Computed values

PdFeCa2O4 [I4/mmm, no. 139] was studied in DFT-r2SCAN, where its unit cell volume (Z = 2) equals 197.6 Å³.
Within PET-OMat-S (machine-learned potential), AlNiSb [F-43m, no. 216] is found to have a unit cell volume (Z = 4) of 211.8 Å³.
Within DFT-HSE06, rubidium lead iodide (RbPbI3) [R-3c, no. 167] is found to have a unit cell volume (hexagonal axes, 30 atoms) of 1454 Å³.
Within DFT-r2SCAN, PtSiGe [Pmn21] is found to have a volume of the conventional unit cell of 101.0 Å³, a number of formula units Z of 2 and a volume per atom of 16.83 Å³.
Within optB88-vdW, BaLiAs [P-6m2, no. 187] is found to have a volume of the conventional unit cell (Z = 1) of 81.77 Å³.
ZnCdTa2O7 [Imma] was studied in DFT-PBEsol, where its unit-cell volume equals 541.7 Å³ and its number of formula units Z equals 4.
Mg2Cd2STeSe2 [Amm2, no. 38] was studied in DFT-PBEsol, where its unit cell volume equals 443.6 Å³ and its number of formula units Z equals 2.
Within DFT-r2SCAN, CuRb2F5 [Pnma, no. 62] is found to have a volume of the conventional unit cell (Z = 4) of 504.6 Å³ and a volume per atom of 15.77 Å³.
Within DFT-HSE06, Ir2Gd [Fd-3m, no. 227] is found to have a unit cell volume of 430.3 Å³ and a number of formula units Z of 8.
Ga2Mn6ScGe4 [P-6m2, no. 187] was studied in DFT-r2SCAN, where its unit cell volume (Z = 1) equals 193.7 Å³ and its volume per atom equals 14.90 Å³.
HgYCsTe3 [Cmcm, no. 63] was studied in HSEsol, where its unit cell volume (Z = 4) equals 873.4 Å³ and its volume per atom equals 36.39 Å³.
ScB2 [I41/amd] was studied in DFT-r2SCAN, where its unit cell volume (12 atoms) equals 120.1 Å³.
Zn8SeS7 [Pm, no. 6] was studied in r²SCAN+rVV10, where its conventional cell volume equals 631.4 Å³ and its number of formula units Z equals 2.
Within SCAN, Al5NiY3 [P-62m, no. 189] is found to have a volume of the conventional unit cell (9 atoms) of 179.0 Å³ and a volume per atom of 19.89 Å³.
ZnRu4Si3 [R-3m, no. 166] was studied in DFT-r2SCAN, where its volume of the conventional unit cell (hexagonal axes) equals 300.5 Å³ and its number of formula units Z equals 3.
Within GFN1-xTB (tight binding), Al4NP3 [Cm, no. 8] is found to have a unit-cell volume of 306.6 Å³ and a number of formula units Z of 2.